1. Ca4Ni4Cd (C2/m): PBEsol+DMFT Sommerfeld constant 13.122 mJ/(mol K²)
2. PtNi2Cu3 (Cm): PBEsol+DMFT Sommerfeld constant 19.536 mJ/(mol K²)
3. hexagonal NbB2, under +2.4% shear between [11-20] and [0001]: PBEsol+DMFT Sommerfeld constant 2.565 mJ/(mol K²) [experiment: unstrained NbB2 (P6/mmm): Sommerfeld coefficient 2.331 mJ/(mol K²)]
4. Ni8CuRhAl10 (I4/mmm): PBEsol+DMFT Sommerfeld constant 20.32 mJ/(mol K²)
5. NaLi2CrO4 (I-42m), at 2.5 GPa: PBEsol+DMFT Sommerfeld constant 62.920 mJ/(mol K²)
6. Ni2Co3In3 (P-62m), in the Pd2Co3In3 lattice: PBEsol+DMFT Sommerfeld constant 241.84 mJ/(mol K²)
7. Ti2FeGa (F-43m), in the Mn2FeGa lattice: PBEsol+DMFT Sommerfeld constant 15.272 mJ/(mol K²)
8. Nb4W3 (C2/m): PBEsol+DMFT Sommerfeld constant 11.011 mJ/(mol K²)
9. RhCu2Ga (P4/mmm): PBEsol+DMFT Sommerfeld constant 2.068 mJ/(mol K²)
10. (001)-oriented Ti2Ta2Zn surface (Fmmm), d_slab = 11.0 Å: PBEsol+DMFT Sommerfeld constant 16.185 mJ/(mol K²)
11. AlPd2Cu (Fm-3m): PBEsol+DMFT Sommerfeld constant 3.320 mJ/(mol K²)
12. Pd2Co3 (I4/mmm): PBEsol+DMFT Sommerfeld constant 114.15 mJ/(mol K²)
13. Y2ReRu2 (Immm): PBEsol+DMFT Sommerfeld constant 6.800 mJ/(mol K²)
14. TiAu4 (I4/m): PBEsol+DMFT Sommerfeld constant 7.715 mJ/(mol K²)
15. BaLaTi2O6 (P4/mmm), at 5 gigapascals: PBEsol+DMFT Sommerfeld constant 10.91 mJ/(mol K²)
16. Ni3Ag2In (C2), at 10 gigapascals: PBEsol+DMFT Sommerfeld constant 14.844 mJ/(mol K²)
17. ordered Ti1.5Zr1.5Au (R32): PBEsol+DMFT (remark: doubtful: differences from other cells or methods may come from unequal k-meshes, smearings or other settings) Sommerfeld constant 9.652 mJ/(mol K²)
18. MoOI3Cl (Cm): PBEsol+DMFT Sommerfeld constant 3.210 mJ/(mol K²)
19. La2NiPtSn (Pm): PBEsol+DMFT Sommerfeld constant 9.705 mJ/(mol K²)
20. V2WS4Te2 (P3m1), on the lattice of Ta2WS4Te2: PBEsol+DMFT Sommerfeld constant 41.616 mJ/(mol K²)
21. (110)-oriented NbVMn2 surface (P4/mmm), d_slab = 4.1 Å: PBEsol+DMFT Sommerfeld constant 21.324 mJ/(mol K²)
22. MgPtNiIn (F-43m): PBEsol+DMFT Sommerfeld constant 5.976 mJ/(mol K²)
23. ZrV3C2N2 (P-6m2): PBEsol+DMFT Sommerfeld constant 32.048 mJ/(mol K²)
24. GdNi2P2 (I4/mmm), -0.8% uniaxial strain parallel to [100]: PBEsol+DMFT Sommerfeld constant 4.340 mJ/(mol K²)
25. CoPd2Se4 (C2/m): PBEsol+DMFT Sommerfeld constant 11.571 mJ/(mol K²)
26. VMo (Cmmm): PBEsol+DMFT Sommerfeld constant 4.624 mJ/(mol K²)
27. Pd4Se (P-42_1c): PBEsol+DMFT Sommerfeld constant 5.855 mJ/(mol K²)
28. La2NiZnC (P4/mmm): PBEsol+DMFT Sommerfeld constant 9.225 mJ/(mol K²)
29. Zr2PdSb3 (P-4m2): PBEsol+DMFT Sommerfeld constant 7.290 mJ/(mol K²)
30. Pb2VMo2Se10 (P-3m1), in the Sn2VMo2Se10 lattice: PBEsol+DMFT Sommerfeld constant 42.45 mJ/(mol K²)
31. ordered Zr0.5Ti0.5Si (Pmc2_1): PBEsol+DMFT Sommerfeld constant 1.492 mJ/(mol K²)
32. HfNbS2Te2 (P3m1): PBEsol+DMFT Sommerfeld constant 11.994 mJ/(mol K²)